monoclinic WO2 in P21/c; MS2; local spin moment on W: 0.00 μ_B